r2SCAN+rVV10 run on hexagonal GaTe finished: crystal density = 5.41 g cm⁻³, cohesion energy = 3.18 eV atom⁻¹ [observed: GaTe (monoclinic, C2/m): density = 5.44 g/cm³]
HSE run on Ti2TaMoNb2C6 (space group C2), -1.5% biaxial strain in the (001) plane, other dimensions held finished: average DOS within approximately ±0.4 eV of the Fermi level = 0.246 states/eV per atom, total energy per atom referenced to zero strain = 11.99 meV/atom, mean in-plane stress σ∥ (positive = tensile) = -12.63 GPa
HSE run on hexagonal NaBeAs (space group P63/mmc) finished: theoretical lowest direct bandgap = 2.32 eV
r²SCAN run on Sr2Cu4ZnGa3 (space group P-4m2) finished: N_4d(EF) of Sr in states/(eV·Sr atom) = 0.61, N_3d(EF) of Cu in states/(eV·Cu atom) = 0.12, N_3d(EF) of Zn in states/(eV·Zn atom) = 0.010, N_4s(EF) of Ga in states/(eV·Ga atom) = 0.052, N_4p(EF) of Ga in states/(eV·Ga atom) = 0.74
r²SCAN run on Ti2MnFe (space group P4/mmm) finished: real part ε1 of the complex permittivity for 633 nm light = 3.7, dielectric loss factor ε″ at 633 nm wavelength = 16
r2SCAN+rVV10 run on triclinic C2H6N8O3 (space group P-1) finished: density-of-states mass of conduction electrons = 6.5 mₑ, electron effective density of states (Nc) at 300 K = 4.1e+20 cm^-3, CB1–CB2 separation = 0.09 eV, effective mass of holes = 4.9 mₑ, mdh* = 6.5 mₑ, valence band effective density of states Nv at 300 K = 4.2e+20 cm^-3
r²SCAN run on monoclinic ordered Sr0.25Ca0.75HfO3 (space group Pm) finished: Vzz(Sr) = -4.46 ×10²¹ V/m², asymmetry parameter of the electric field gradient at Sr = 0.38, magnitude of e²qQ/h at the Sr site = 32.9 MHz, highest Sr NQR frequency = 5.41 MHz
GFN1-xTB (tight binding) run on cubic TiS2 (space group Fd-3m), -2.25% biaxial strain in the (110) plane, other dimensions held (remark: doubtful: the gap is so narrow that the bands may be crossed or inverted) finished: theoretical bandgap = 0.14 eV [observed: unstrained TiS2 (CdI2 type, P-3m1): band gap = 0.3 eV (single crystal)]